First-principles data

Compound  Symmetry  System  Functional  Remark  Result
TbRhAs  Pnma, orthorhombic  -  HSE06  4f levels left out  calculated VBM–CBM gap 0.00 eV
Sc2Ni2Ge  Immm  -  r2SCAN  -  occupation n_3d per Sc atom 1.9; occupied Sc 3d band center relative to the Fermi level -2.21 eV; occupation n_3d per Ni atom 8.9; occupied Ni 3d band center relative to the Fermi level -2.28 eV; occupation n_4s per Ge atom 1.4; occupied Ge 4s band center relative to the Fermi level -9.52 eV
Ba3YB9O18  P63/m  holes  HSE06 with spin–orbit coupling  The holes are so heavy that they may hop rather than move in bands, which the calculation assumes  S at carrier concentration 1e+18 cm⁻³ and T = 900 K 779 μV K⁻¹; S at carrier concentration 1e+19 cm⁻³ and T = 900 K 580 μV K⁻¹; S at carrier concentration 1e+20 cm⁻³ and T = 900 K 382 μV K⁻¹; S at carrier concentration 1e+21 cm⁻³ and T = 900 K 181 μV K⁻¹
CaYNi  Cmcm, orthorhombic  -  r2SCAN  -  E_form -0.22 eV/atom
Ca6MgRh2  Immm, orthorhombic  -  r²SCAN+rVV10  the magnetic order is undecided  maximum local magnetic moment 0.09 μB; magnetic polarization J 0.02 T; modulus of the electron spin polarization P(E_F) 8 %
aluminum (111) contact on potassium phosphide (0001)  -  -  r²SCAN+rVV10 with HSE06 band edges  this method failed a lab check: a barrier's change between two metals on one substrate  Φ_Bn 0.51 eV; Φ_Bp 0.37 eV
BaPd2Bi  Pmmn  -  r²SCAN+rVV10  metallic, and in good metals electrons carry most of the heat  K/G 3.14; longitudinal wave speed c_L 2.81 km/s; transverse sound velocity 1.33 km/s; v_m 1.49 km/s; T_Debye 150 K; minimum lattice contribution to the thermal conductivity 0.34 W/(m K)
MnIn(BF4)F2  C2  -  r²SCAN+U shifted to the HSE06 gap  -  direct absorption onset at α = 1 μm⁻¹ 4.71 eV; calculated blueshift of the absorption onset from the bandgap 0.37 eV; direct absorption onset at α = 10 μm⁻¹ 4.73 eV; optical absorption coefficient for vertical transitions at a wavelength of 589 nm 0.00 per μm; η_max of an ideal 0.5 μm thick solar cell (direct transitions only) 0.0 %
Ba3PbW2O6F8  P1, triclinic  -  r2SCAN  -  calculated VBM–CBM gap 3.90 eV
Y3Pd2Zn3  P-62m  -  r2SCAN  -  plasma frequency 3.61 eV; rms Fermi velocity ⟨v_F²⟩^(1/2) 4.51 ×10⁵ m/s; ρ_0 × λ 19.0 ×10⁻¹⁶ Ω m²; lowest plasma frequency ω_p 2.84 eV; largest principal plasma frequency 4.79 eV; resistivity scaling figure of merit ρλ for the best axis 10.4 ×10⁻¹⁶ Ω m²
GaAlAsBi  P3m1, trigonal  with the lattice vectors of GaAlAsSb  PBEsol  -  density of states N(E) averaged over approximately E_F ± 0.2 eV 0.054 states/eV per atom
Mg6Ag2Ga  Immm, orthorhombic  -  r2SCAN  -  real part of the dielectric function at 633 nm -28; imaginary part of the dielectric constant at a wavelength of 633 nm 18
L12 TiCo3  Pm-3m  -2.4% biaxial strain in the (110) plane  WC  doubtful: the cells may be in different spin or electronic states, so their differences needn't come from the stated change  density of states N(E) averaged over approximately E_F ± 0.2 eV 1.360 states/eV per atom; average band velocity magnitude at E_F 2.391 10⁵ m/s; spin polarization near the Fermi level -23.23 %
Y2CSe  P63/mmc, hexagonal  neutral Y vacancy defect (Vac_Y), cell size N_atoms = 32  LDA  -  calculated occupied-unoccupied gap 0.000 eV
Bi2S2Se  R-3m, rhombohedral  sheet, 2L  LDA  -  energy of cleavage 0.22 J/m2
CoPt6Al  P4/mmm, tetragonal  -  PBEsol+DMFT  -  largest long-lived d-shell local moment in the paramagnetic state 1.697 μB; maximum equal-time d-shell moment 1.932 μB
Cs2Rb2ZnBi2  R-3m  -  r²SCAN+rVV10  -  calculated VBM–CBM gap 0.71 eV
C15H12O2S  P-1  -  r²SCAN+rVV10  -  shear modulus G 5.3 GPa; modulus of elasticity 13.9 GPa; Poisson's coefficient ν 0.31; D_calc 1.47 g/cm^3; hydrostatic bulk modulus 11.6 GPa; elastic anisotropy index Aᵁ 2.3
In2SnO5  Pnma  (013) surface  r2SCAN  -  specific surface energy 0.98 J/m2
Hg3BeTe4  P-43m, cubic  -  r²SCAN+rVV10  without LO-TO splitting  highest optical phonon frequency at Γ 398 cm^-1
MgSnSi2O6  C2/c, monoclinic  -  r2SCAN  -  E_form -2.63 eV/atom
TiTaZn2  P4/mmm, tetragonal  -  r2SCAN  -  modulus of the Ti atomic spin moment with SO coupling 0.74 μB; net μ_spin (SOC) 0.88 μB per formula unit
Ti2Sn  P63/mmc  Ca substituting for Sn, 1 in 12  r²SCAN+SOC  doubtful: the average over energy may be far from the value at the Fermi level itself, and can even change the other way  density of states N(E) averaged over approximately E_F ± 0.4 eV 0.875 states/eV per atom
MgHfRhIn  P4mm  -  r2SCAN  -  local magnetic moment on Hf 0.09 μB
Cu2PdGeS4  I-42m, tetragonal  -  r2SCAN  -  plasma frequency 2.25 eV; rms Fermi velocity ⟨v_F²⟩^(1/2) 2.54 ×10⁵ m/s; ρ_0 × λ 28.9 ×10⁻¹⁶ Ω m²; lowest plasma frequency ω_p 1.86 eV; largest principal plasma frequency 2.42 eV; resistivity scaling figure of merit ρλ for the best axis 25.8 ×10⁻¹⁶ Ω m²
Zn2Al2S2Se3  P-3m1, trigonal  -  r²SCAN+D3(BJ)  -  lowest zone-center optical phonon frequency (negative if imaginary) -38.55 cm^-1
Pd14AuSn  Amm2, orthorhombic  -  r2SCAN  -  resistivity–mean free path product along the worst axis 17.9 ×10⁻¹⁶ Ω m²; spin polarization of the current 14 %
La2ScSbO7  Imma, orthorhombic  for T = 300 K  r2SCAN  -  cubic force at classical thermal amplitudes (% of harmonic) 14; four-phonon percentage of the total scattering rate of heat-carrying phonons 13; coherence contribution to lattice thermal conductivity in percent 13
Li2AgNiF6  P1, triclinic  -  r²SCAN+U  -  magnetic polarization J 0.10 T
Sr5Pt2Ag  I4/mcm, tetragonal  -  r2SCAN  -  number of electrons per f.u. not assigned to any atom 0.05
CdZn2BeTe4  I-42m, tetragonal  interstitial H (H_i)  the study of a defect (r²SCAN+rVV10, against HSE06's band edges)  -  E_form (mid-gap Fermi level, growth conditions favoring the defect) 1.82 eV
TiCoIrGa  F-43m, cubic  193Ir Mössbauer spectrum  r2SCAN  -  isomer shift (IS) at the Ir site relative to Ir metal 0.82 mm/s